hybrid DFT (HSE06) run on beta-BH4K, interstitial H finished: donor level (+/0) above Ev = 4.30 eV, donor level (+/0) below Ec = 3.10 eV, acceptor level (0/-) above Ev = 4.34 eV, acceptor level (0/-) below Ec = 3.06 eV
r²SCAN+rVV10 with HSE06 band edges run on La3S6Sb [No. 36], Mg dopant on a La site, 8b position, fractional coordinates 0.19, 0.4, 0.08, optimal growth conditions for forming the defect (remark: further charges may be stable) finished: defect formation enthalpy with the Fermi energy at midgap = 0.66 eV
r²SCAN+rVV10 with HSE06 band edges run on P-43m Cu3TaSe4(110)/R-3m RbLaO2(10-14) finished: valence band offset of Cu3TaSe4 with respect to RbLaO2 = 0.739 eV, conduction band offset of Cu3TaSe4 with respect to RbLaO2 = -1.61 eV
DFT (r2SCAN) run on BaCuO8Se2 [No. 2] (remark: without LO-TO splitting) finished: highest-frequency Γ mode without LO–TO splitting = 887 cm⁻¹
DFT (LDA) run on kappa-Co3AlC [Pm-3m], Si substituting for Al, 25% Si finished: DOS within ~0.4 eV of EF = 0.659 states/eV per atom
DFT (r2SCAN) run on ErLiO2 [No. 141], (103) face, Er-terminated, with O beneath finished: change in distance of the outermost Er atoms from the slab midplane on relaxation = -0.22 angstrom
DFT (r2SCAN) run on OZn [No. 223], S dopant on an O site, 1 of 12 replaced finished: lattice parameter a = 5.671 angstrom, average bond length at the dopant site (4 nearest neighbors) = 2.254 angstrom, relative change in volume per atom = 4.184 %
r²SCAN+rVV10 run on C6H6KLiO7 [No. 2] finished: calculated Eg (direct) = 5.00 eV
DFT (r2SCAN) run on CdHg4MgTe6 [No. 156], +0.5% (0001) biaxial strain finished: lowest ω_opt(Γ) (< 0 if imaginary) = 14.97 cm⁻¹
MACE-MPA-0 (machine-learned potential) run on HgO3Ti [No. 148] finished: highest Γ-point phonon frequency of the simulation cell = 624.9 cm⁻¹
DFT (r2SCAN) run on Ti2V3Mn [R-3m] (remark: metallic, and in good metals electrons carry most of the heat) finished: bulk-to-shear modulus ratio = 3.23, speed of longitudinal sound waves = 6.51 km/s, transverse elastic wave velocity vt = 3.05 km/s, average acoustic velocity = 3.43 km/s, Debye characteristic temperature = 422 K, minimum lattice thermal conductivity κ_min = 1.2 W/m-K
hybrid DFT (HSE06) run on AgAl2Cu2Ir3 [No. 47] finished: calculated bandgap energy = 0.00 eV